Task: estimate the r2SCAN+rVV10 result for LaLuNb2O8 (space group Cm).
Answer: volume of the conventional unit cell (Z = 2) 316.2 Å³ and volume per atom 13.18 Å³

Task: estimate the DFT (PBEsol) result for Y₄Sb₂Se₃ (space group P4̄3m).
Answer: volume of the conventional unit cell (9 atoms) 312.8 Å³

Q: What does r2SCAN meta-GGA give for Zr₄TaC₄ (space group I4/m)?
A: The volume of the conventional unit cell (Z = 2) is 252.5 Å³ and the volume per atom is 14.03 Å³.

Task: estimate the r2SCAN+U result for BaYCuCoO5 (space group P4/nmm).
Answer: volume of the conventional unit cell 227.2 Å³ and number of atoms in the cell 18

Q: What does rSCAN give for RbBrCl₂ (space group P6₃/mmc)?
A: The volume of the conventional unit cell is 358.4 Å³ and the number of formula units Z is 2.

Q: What does r2SCAN meta-GGA give for Ag₂GeS₃ (space group Cmc2₁)?
A: The volume of the conventional unit cell is 536.8 Å³ and the number of formula units Z is 4.

Task: estimate the DFT (PBEsol) result for RaSnF₆ (space group R3̄).
Answer: volume of the conventional unit cell (hexagonal axes, Z = 3) 371.0 Å³

Q: What does PBEsol+D4 give for Ba₃SiS₅ (space group P4̄3m)?
A: The volume of the conventional unit cell is 268.2 Å³, the number of atoms in the cell is 9 and the volume per atom is 29.80 Å³.